First-principles data

## KPO3 [Pnma]
r2SCAN meta-GGA results
density: 2.43 g/cc
experimental value: KPO3 (phase not stated): density 2.39 g/cm³

## Nb2YbRb2O7 [I4/mmm]
r2SCAN meta-GGA results
Re(ε) at 633 nm: 3.9
dielectric loss factor ε″ at 633 nm wavelength: 0.56

## Rh3Mg2Si [R-3m]
r2SCAN meta-GGA results
density: 7.00 g/cc
energy above the lowest-energy combination of other phases: 166 meV per atom
cohesive energy (E_coh): 4.67 eV per atom
electronic density of states at the Fermi level N(E_F): 0.60 per eV per atom

## Mo6Ni6C [Fd-3m]
r2SCAN meta-GGA results
Mo 4d orbital occupancy per atom: 5.2
Mo 4d-band center vs. E_F (occupied states): -2.89 eV
Ni 3d orbital occupancy per atom: 8.8
Ni 3d-band center vs. E_F (occupied states): -2.38 eV
C 2p orbital occupancy per atom: 3.2
C 2p-band center vs. E_F (occupied states): -4.84 eV

## ScCu3S3 [R-3]
r2SCAN meta-GGA results
bandgap pressure coefficient α_P: -5.3 meV/GPa
calculated band-gap deformation potential dE_g/d ln V: 0.47 eV
calculated direct-gap volume deformation potential a_V: -0.12 eV
B: 89.3 GPa

## Cu3Ni [Pmmn]
r2SCAN meta-GGA results
formation energy from the elements: 0.04 eV per atom

## AlTiO3 [Pnma], -3% uniaxial strain along [010]
SevenNet-0 (machine-learned potential) results
total energy per atom referenced to zero strain: 4.162 meV per atom
σ (uniaxial, tension positive): -4.983 GPa

## Sn2AgPdBa [I-4m2]
r2SCAN meta-GGA results
interband ε_2 at 0.5 eV: 39
interband ε_2 at 0.75 eV: 16
interband ε_2 at 1 eV: 13
interband ε_2 at 1.25 eV: 13
interband ε_2 at 1.5 eV: 14
interband ε_2 at 2 eV: 9.9

## Sc2Nd2BaO7 [P4_2/mnm]
r2SCAN meta-GGA results
Ba 5p orbital occupancy per atom: 5.9
Ba 5p-band center vs. VBM (occupied states): -10.64 eV
Nd 5d orbital occupancy per atom: 1.2
Nd 5d-band center vs. VBM (occupied states): -2.03 eV
Sc 3d orbital occupancy per atom: 1.2
Sc 3d-band center vs. VBM (occupied states): -2.14 eV

## KCr3O8 [C2/m]
r2SCAN+U results
C11: 54.7 GPa
C12: 27.4 GPa
C13: 9.2 GPa
C22: 140 GPa
C23: 28.0 GPa
C33: 47.3 GPa

## Au2Rb4SbP [Amm2]
r2SCAN+rVV10 results
B/G ratio: 2.74
speed of longitudinal sound waves: 2.39 km s⁻¹
transverse speed of sound: 1.19 km s⁻¹
v_m: 1.33 km s⁻¹
Debye temperature: 123 K
κ_L,min: 0.25 W/m·K

## CaSrSe6 [P-4]
PET-OMat-S (machine-learned potential) results
frequency of the lowest Γ-point optical mode (negative values denote imaginary frequencies): 45.92 cm-1